DFT results

## Ba2AsCl (#166)
r2SCAN+rVV10 results
shear modulus: 18 GPa
Young's modulus: 44 GPa

## CH7N3O4S (#14)
hybrid DFT (HSE06) results
computed band gap: 7.24 eV

## CuPt-ordered GaAlAs2 (R3m)
DFT (r2SCAN) results
powder d: 50.3 pm/V
largest d with pump and harmonic polarised alike: 72.8 pm/V
Miller ratio: 0.074 pm/V

## AgSn2As3 (#9)
r2SCAN+rVV10 results
vibrational free energy (50 K): 25 meV/atom
vibrational free energy (100 K): 18 meV/atom
vibrational free energy (200 K): -7 meV/atom
vibrational free energy (298 K): -43 meV/atom
vibrational free energy (600 K): -198 meV/atom
vibrational free energy (1000 K): -463 meV/atom

## strontium phosphide (#164)
r2SCAN+rVV10 shifted to the HSE06 gap results
refractive index at long wavelengths: 2.66
electronic permittivity: 7.10
refractive index at 589 nm: 3.40
birefringence at long wavelengths: 0.049
birefringence at 589 nm: 0.382
onset of direct absorption at 1 per μm: 1.86 eV

## TiPd4Al5 (#123), 600 K
DFT (r2SCAN) results
median free path (heat carriers): 3.8 nm
median speed (heat carriers): 2.0 km/s
median lifetime (heat carriers): 2.3 ps

## rock-salt lead selenide, biaxially strained by -2.4% in the (110) plane
hybrid DFT (HSE06) results
computed smallest direct gap: 0.611 eV
energy relative to the unstrained cell: 11.39 meV/atom
mean in-plane stress, positive in tension: -3.273 GPa
lab value: unstrained PbSe (rocksalt, Fm-3m): smallest direct gap = 0.29 eV (300 K)

## Pt3Ag2 (#139)
DFT (PBEsol) results
remark: without LO-TO splitting
highest zone-center phonon frequency: 183 cm-1

## Mg2Fe2SnRu2O12 (C2/m)
r2SCAN, by a search for non-collinear orders results
net moment with spins free to turn: 0.00 μB per formula unit

## Ba2ScIrO6 (#225), Mössbauer hyperfine parameters of 193Ir
DFT (r2SCAN) results
isomer shift against Ir metal (Ir): -0.17 mm/s

## Bi3InMo2O12 (#15), Sn substitutional on In
r2SCAN with HSE06 band edges results
remark: further charges may be stable
zero phonon line (hole capture at charge 0): 3.18 eV
relaxation energy (hole capture at charge 0): 0.88 eV
mean phonon energy (hole capture at charge 0): 72 meV
lower bound on the Huang Rhys factor (hole capture at charge 0): 12.2
classical barrier to nonradiative capture (hole capture at charge 0): 1.50 eV
emission peak if radiative (hole capture at charge 0): 2.30 eV

## ScZn2Al (P4/mmm)
DFT (r2SCAN) results
states at the Fermi level per eV per atom of its element (Sc 3d): 1.29
states at the Fermi level per eV per atom of its element (Zn 3d): 0.021
states at the Fermi level per eV per atom of its element (Al 3p): 0.50

## A7 phosphorus
r2SCAN+rVV10 results
mean Bader basin volume (P): 15.8 Å³

## AuGa2 contact on Cd2SeTe(001)
DFT (r2SCAN) results
interface energy: 0.595 J/m²

## Sc2GaAlN4 (#99)
hybrid DFT (HSE06) results
lowest optical phonon at the zone centre (negative if imaginary): -40.30 cm⁻¹

## monolayer MgI2 stacked on monolayer BiITe
r2SCAN+rVV10 with HSE06 band edges results
electron barrier from the lower sheet into the upper: 2.07 eV

## In5P2Bi2Sb (#5), biaxially strained by -0.75% in the (001) plane
SG4 results
energy relative to the unstrained cell: 0.834 meV/atom
mean in-plane stress, positive in tension: -0.555 GPa

## CsCo2F6 (#141)
DFT (r2SCAN) results
slowest magnon speed: 5.5 km/s

## C2H6KNO4S2 (#14)
r2SCAN+rVV10 results
quadrupole coupling size (N): 4.19 MHz
highest NQR line (N): 3.93 MHz

## Pb2TiNbO6 (#123)
DFT (PBEsol) results
lowest optical phonon at the zone centre (negative if imaginary): -28.53 cm⁻¹

## Am(BH4)2 (#43)
r2SCAN shifted to the HSE06 gap results
computed onset above band gap: 0.26 eV
onset of direct absorption at 10 per μm: 2.46 eV
direct absorption at 589 nm: 1.2 per μm
efficiency of an ideal solar cell 0.5 μm thick by direct absorption: 17.9 %

## AgTlVF6 (F-43m), -1.5% biaxial strain in the (111) plane
PET-OMat-S (machine-learned potential) results
volume: 18.1 Å³/atom

## CsBiZnF6 (#163)
r2SCAN shifted to the HSE06 gap + SOC results
refractive index at long wavelengths: 1.54
electronic permittivity: 2.37
refractive index at 589 nm: 1.56
birefringence at long wavelengths: 0.036
birefringence at 589 nm: 0.038
Abbe number: 36

## NiAs-type TiSe (P63/mmc), -1% biaxial strain in the (11-20) plane
DFT (r2SCAN) results
lowest optical phonon at the zone centre (negative if imaginary): 173.1 cm⁻¹